Calculated properties

DFT-r2SCAN gives Pd13Sn2 (P-1) a mean net atomic charge of Pd from Bader analysis of -0.14 e and a mean net atomic charge of Sn from Bader analysis of 0.92 e.
r2SCAN+rVV10 predicts that BaAg2GeSeS3 (Cm) has a mean net atomic charge of Ag from Bader analysis of 0.38 e, a mean net atomic charge of Ba from Bader analysis of 1.51 e, a mean net atomic charge of Ge from Bader analysis of 1.34 e, a mean net atomic charge of Se from Bader analysis of -0.80 e and a mean net atomic charge of S from Bader analysis of -0.94 e.
DFT-r2SCAN predicts that Ca2MgZn4In3 (P-4m2) has a mean net atomic charge of Ca from Bader analysis of 1.40 e, a mean net atomic charge of Mg from Bader analysis of 1.41 e, a mean net atomic charge of Zn from Bader analysis of -0.61 e and a mean net atomic charge of In from Bader analysis of -0.59 e.
r2SCAN+U+rVV10 predicts that Tl2Cu3(AsF6)F6 (R-3m) has a mean net atomic charge of Tl from Bader analysis of 0.90 e, a mean net atomic charge of Cu from Bader analysis of 1.22 e, a mean net atomic charge of As from Bader analysis of 3.25 e and a mean net atomic charge of F from Bader analysis of -0.72 e.
DFT-r2SCAN gives SnB5O7F3 (Cmc2_1) a mean net atomic charge of Sn from Bader analysis of 1.66 e, a mean net atomic charge of B from Bader analysis of 2.45 e, a mean net atomic charge of O from Bader analysis of -1.62 e and a mean net atomic charge of F from Bader analysis of -0.86 e.
r2SCAN+U gives YbMnSi2O7 (C2) a mean net atomic charge of Yb from Bader analysis of 2.24 e, a mean net atomic charge of Mn from Bader analysis of 1.93 e, a mean net atomic charge of Si from Bader analysis of 3.32 e and a mean net atomic charge of O from Bader analysis of -1.54 e.
r2SCAN+rVV10 gives La5CTe4 (I4) a mean net atomic charge of La from Bader analysis of 1.52 e, a mean net atomic charge of C from Bader analysis of -2.09 e and a mean net atomic charge of Te from Bader analysis of -1.38 e.
DFT-r2SCAN predicts that AgPdSbS3 (P2_12_12_1) has a mean net atomic charge of Ag from Bader analysis of 0.45 e, a mean net atomic charge of Pd from Bader analysis of 0.35 e, a mean net atomic charge of Sb from Bader analysis of 1.21 e and a mean net atomic charge of S from Bader analysis of -0.67 e.
DFT-r2SCAN predicts that CaAgAu3 (Cmcm) has a mean net atomic charge of Ca from Bader analysis of 1.48 e, a mean net atomic charge of Ag from Bader analysis of 0.01 e and a mean net atomic charge of Au from Bader analysis of -0.50 e.
DFT-r2SCAN gives MgIr2Ga2 (P4/mbm) a mean net atomic charge of Mg from Bader analysis of 1.58 e, a mean net atomic charge of Ir from Bader analysis of -1.38 e and a mean net atomic charge of Ga from Bader analysis of 0.59 e.
DFT-r2SCAN predicts that Y2AgSn3 (Fmmm) has a mean net atomic charge of Y from Bader analysis of 1.49 e, a mean net atomic charge of Ag from Bader analysis of -0.66 e and a mean net atomic charge of Sn from Bader analysis of -0.77 e.
DFT-r2SCAN gives NdCo5P3 (Pnma) a mean net atomic charge of Nd from Bader analysis of 1.53 e, a mean net atomic charge of Co from Bader analysis of 0.12 e and a mean net atomic charge of P from Bader analysis of -0.72 e.
r2SCAN+U gives CdNp2F11 (Ibam) a mean net atomic charge of Cd from Bader analysis of 1.61 e, a mean net atomic charge of Np from Bader analysis of 2.99 e and a mean net atomic charge of F from Bader analysis of -0.69 e.
DFT-r2SCAN predicts that BaPt2Si2 (Fddd) has a mean net atomic charge of Ba from Bader analysis of 1.34 e, a mean net atomic charge of Pt from Bader analysis of -1.74 e and a mean net atomic charge of Si from Bader analysis of 1.07 e.
DFT-r2SCAN gives tumchaite (Na2ZrSi4O11·2H2O) a mean net atomic charge of Na from Bader analysis of 0.90 e, a mean net atomic charge of Zr from Bader analysis of 2.78 e, a mean net atomic charge of H from Bader analysis of 0.62 e, a mean net atomic charge of Si from Bader analysis of 3.34 e and a mean net atomic charge of O from Bader analysis of -1.57 e.
DFT-r2SCAN gives CdSO4 (Cmcm) a mean net atomic charge of Cd from Bader analysis of 1.50 e, a mean net atomic charge of S from Bader analysis of 4.09 e and a mean net atomic charge of O from Bader analysis of -1.40 e.